Simulation summary

Formula & Space group & System & Method & Remark & Result & experimental value \\
\hline
Ti6Sn2N & P-3m1 & - & DFT (r2SCAN) & - & DOS at E_F 0.66 per eV per atom & - \\
gamma′-Ni3Al & Pm-3m, #221 & +3.6% biaxial strain parallel to (110) & hybrid DFT (HSE06) & - & net spin moment 0.32 μB/atom & unstrained Ni3Al (Pm-3m): saturation moment per atom = 0.0563 μB (magnetization measurement) \\
marcasite-type RuAs2 & - & - & DFT (r2SCAN) & - & temperature derivative of thermal pressure in the a direction at 300 K 3.6 MPa/K; thermal pressure coefficient along the b axis at 300 K 3.6 MPa/K; thermal pressure coefficient along the c axis at 300 K 2.6 MPa/K & - \\
monoclinic Y4InSi & P21/m, #11 & - & DFT (r2SCAN) & - & μ_In -0.03 μB & - \\
CaLa2Se4 & Fd-3m & - & r2SCAN+rVV10 & - & shear modulus G 11 GPa; elastic modulus (E) 29 GPa & - \\
CuHg2GaSe2S2 & Fmm2 & 1 + 1 superlattice & hybrid DFT (HSE06) & - & calculated electronic band gap 0.67 eV & - \\
orthorhombic Cu3MnS4 & Pmn21, #31 & - & DFT (r2SCAN) & - & Bader volume averaged over Cu sites 12.9 Å³; Bader volume averaged over Mn sites 11.4 Å³; Bader volume averaged over S sites 24.2 Å³ & - \\
Ag2Te2S5 & Ima2 & - & r2SCAN+rVV10 & - & shear modulus G 9.3 GPa; elastic modulus (E) 25.3 GPa; Poisson ratio 0.36; ρ_calc 4.73 g/cc; bulk modulus B 26.9 GPa; universal anisotropy 2.4 & - \\
tetragonal Ti2VPt & P4/mmm, #123 & - & DFT (r2SCAN) & - & basal-plane ρλ 7.013 10⁻¹⁶ Ω m²; ρ_0λ along c 13.71 10⁻¹⁶ Ω m² & - \\
Ti2Hf2CN3 & Imm2 & - & DFT-PBEsol & - & lowest zone-centre optic mode frequency (negative when imaginary) 154.7 cm^-1; electron-phonon coupling strength λ 0.534; electron MFP at 300 K 5.285 nm & - \\
orthorhombic BaZnClF3 & Cmc21, #36 & - & DFT (r2SCAN) & - & ρ_calc 4.79 g/cc; decomposition energy ΔE_d (compound minus competing phases) 43 meV per atom; crystal binding energy relative to isolated atoms 4.32 eV per atom & - \\
tetragonal AgPbSeF & P4/nmm, #129 & - & DFT (r2SCAN) & - & m*_DOS (electrons) 0.84 m_0; conduction band effective density of states N_c at 300 K 1.9e+19 per cm³; energy separation between the two lowest conduction bands 0.44 eV; hole effective mass 0.74 m_0; valence-band density-of-states effective mass 3.5 m_0; effective density of states for holes at T = 300 K 1.6e+20 per cm³ & - \\
Au(111) [Fm-3m]/HfZrO4(001) [P21] [ferroelectric hafnia (100)] junction, lattice match 3 & - & - & r2SCAN+rVV10 & this method failed a lab check: work of separation & ideal work of separation 0.709 J m-2 & - \\
tetragonal Mg6ZnO7 & I4/mmm, #139 & - & r2SCAN+rVV10 & - & calculated lowest direct bandgap 4.551 eV & - \\
monoclinic RbTaSBr4 & C2, #5 & - & r2SCAN+D3(BJ) & - & volume per atom 31.0 A^3/atom & - \\
orthorhombic ZrVCN & Pmma, #51 & - & HSE03+SOC & - & calculated electronic band gap 0.00 eV & - \\
monoclinic WTe3 & P21/c, #14 & - & r2SCAN+rVV10 & - & 11 component of the elastic stiffness tensor in Voigt notation 43.5 GPa; 12 component of the elastic stiffness tensor in Voigt notation 23.9 GPa; 13 component of the elastic stiffness tensor in Voigt notation 26.8 GPa; 22 component of the elastic stiffness tensor in Voigt notation 118 GPa; 23 component of the elastic stiffness tensor in Voigt notation 37.5 GPa; 33 component of the elastic stiffness tensor in Voigt notation 94.1 GPa & - \\
tetragonal ZnGa2GeN4 & I-42m, #121 & - & DFT (r2SCAN) & signs depend on the cell's orientation & ionic contribution to the Pockels coefficient r63 -0.55 pm/V; ionic contribution to the Pockels coefficient r41 -0.55 pm/V & - \\
KZn2(BO3)Cl2 & R32 & B vacancy, in the growth that favours it most & r2SCAN with HSE06 band edges & - & formation energy E_f of the defect with charge -3 for a Fermi level at the top of the valence band 15.15 eV & - \\
monoclinic GaPSe4 & P21/c, #14 & - & r2SCAN+rVV10 & - & bulk interlayer spacing 6.23 Å; shortest interatomic distance between layers 3.53 Å & - \\
L12 TiPd3 & - & - & DFT (r2SCAN) & - & bulk modulus B_0 199 GPa & - \\
monoclinic TlCu3S2 & C2/m, #12 & - & DFT (r2SCAN) & - & bulk modulus B_0 50 GPa & - \\
LaFeNiSi2 & I-4m2 & - & r2SCAN with spin–orbit coupling & - & magnetocrystalline anisotropy K 0.26 MJ/m³; MCA energy 0.13 meV per magnetic atom & - \\
trigonal Pu3BrCl7 & P3m1, #156 & - & r2SCAN+rVV10 & - & absolute local spin moment on Pu including SOC 4.80 μB; net spin moment with SOC 15.57 μB per formula unit & - \\
Sc6ReO12 & R-3 & - & DFT (r2SCAN) & - & electric field gradient V_zz at Sc -5.61 ×10²¹ V/m²; Sc quadrupolar asymmetry parameter η_Q 0.54; abs(C_Q) for Sc 29.9 MHz; highest ν_NQR(Sc) 6.21 MHz; electric field gradient V_zz at Re -22.6 ×10²¹ V/m²; Re quadrupolar asymmetry parameter η_Q 0.00 & - \\
BaRh2Ge2 & Fddd & - & DFT (r2SCAN) & - & imaginary part of the interband dielectric function at 0.5 eV 50; imaginary part of the interband dielectric function at 0.75 eV 38; imaginary part of the interband dielectric function at 1 eV 18; imaginary part of the interband dielectric function at 1.25 eV 18; imaginary part of the interband dielectric function at 1.5 eV 13; imaginary part of the interband dielectric function at 2 eV 12 & - \\
trigonal FeZn2Al6 & P31m, #157 & Li replacing Zn, 1 out of 12 & DFT-PBEsol & - & substitution energy E_sub 0.31 eV & - \\
La2FeSi2 & C2/m & - & DFT (r2SCAN) & - & 44 component of the elastic stiffness tensor in Voigt notation 46.3 GPa; 55 component of the elastic stiffness tensor in Voigt notation 31.3 GPa; 66 component of the elastic stiffness tensor in Voigt notation 41.1 GPa; 15 component of the elastic stiffness tensor in Voigt notation -7.4 GPa; 25 component of the elastic stiffness tensor in Voigt notation 5.3 GPa; 35 component of the elastic stiffness tensor in Voigt notation -0.8 GPa & - \\
hexagonal LiCa2Zn2P3 & P63/mmc, #194 & - & DFT (r2SCAN) & - & volume per atom 19.1 A^3/atom & - \\
hexagonal BaAlGe & P-6m2, #187 & - & DFT (r2SCAN) & - & imaginary part of the interband dielectric function at 3 eV 13; imaginary part of the interband dielectric function at 5 eV 7.9 & - \\
LaH2(111) [Fm-3m]/ZrRh3(111) [Pm-3m] junction, lattice match 4 & - & - & r2SCAN+rVV10 & - & ideal work of separation 2.69 J m-2; shortest interatomic distance across the interface 1.70 Å; ΔΦ (LaH2 relative to ZrRh3) -2.08 eV & - \\
monoclinic HgN2 & C2/m, #12 & - & DFT-PBEsol & without LO-TO splitting & highest phonon wavenumber at q = 0 (without LO–TO splitting) 2420 cm^-1 & - \\